First-principles data

In2N2W (Pmm2) by r²SCAN+rVV10 -> unit cell volume 456.0 Å³, number of formula units Z 6
Co4Ge5 (P-4c2) by DFT-r2SCAN -> unit cell volume (Z = 4) 493.9 Å³
CaInMgZn2 (F222) by DFT (LDA) -> volume of the conventional unit cell 413.3 Å³, number of atoms in the cell 20
silica (P6_322) by DFT-PBEsol -> volume of the conventional unit cell (12 atoms) 190.7 Å³
LiRhZn2 (Fm-3m) by DFT-r2SCAN -> volume of the unit cell (Z = 4) 211.5 Å³
AuIrZnZr (I-4m2) by DFT (LDA) -> volume of the conventional unit cell 126.3 Å³, number of formula units Z 2
LaN2Zr (R-3m) by rev-vdW-DF2 -> unit cell volume (hexagonal axes, Z = 3) 174.2 Å³
AlGa2PSb2 (I-4m2) by OFR2 -> cell volume V 248.9 Å³, number of atoms in the cell 12
BCu2GaSe4 (Ama2) by DFT-r2SCAN -> unit cell volume 621.4 Å³, number of atoms in the cell 32
GaPt6Ta (P4/mmm) by TM -> unit cell volume 121.1 Å³, number of atoms in the cell 8
Al6Cu3Ir (P3m1) by DFT-PBEsol -> unit cell volume 148.8 Å³, number of atoms in the cell 10
Cu5TeS4 (R-3m) by r²SCAN+rVV10 -> unit cell volume (hexagonal axes) 1074 Å³, number of formula units Z 6
AGSe (R-3m) by DFT-r2SCAN -> cell volume V (hexagonal axes) 243.8 Å³, number of formula units Z 3, volume per atom 20.32 Å³
AgHS (P41) by r²SCANh -> conventional cell volume (12 atoms) 224.5 Å³, volume per atom 18.71 Å³
GeNiSc2Si (C2/m) by DFT-r2SCAN -> volume of the conventional unit cell 329.2 Å³, number of atoms in the cell 20
Ba4O12Pb3Zr (Im-3m) by SevenNet-0 (machine-learned potential) -> unit cell volume (40 atoms) 649.9 Å³, volume per atom 16.25 Å³
CaLa2O6V (R-3) by DFT-PBEsol -> cell volume V (hexagonal axes) 390.6 Å³, number of formula units Z 3
Cd3Zn2SeTe4 (F222) by Stillinger-Weber (force field) -> volume of the unit cell 1215 Å³, number of formula units Z 4, volume per atom 30.37 Å³
aluminum nitride by PW91 -> unit-cell volume 42.76 Å³, number of atoms in the cell 4, volume per atom 10.69 Å³
YCoGe2 (Cmcm) by SevenNet-l3i5 (machine-learned potential) -> unit cell volume (Z = 4) 286.7 Å³
C2TaV (P4/mmm) by DFT-PBEsol -> cell volume V (Z = 1) 39.98 Å³, volume per atom 9.995 Å³
BaGeOsO6 (P312) by MACE-MPA-0 (machine-learned potential) -> volume of the unit cell (9 atoms) 136.5 Å³
AgHg2SScSe3 (Cm) by r²SCAN+rVV10 -> cell volume (Z = 2) 433.0 Å³, volume per atom 27.06 Å³
BrCuHLi (R3m) by DFT-PBE -> unit cell volume (hexagonal axes, Z = 3) 207.2 Å³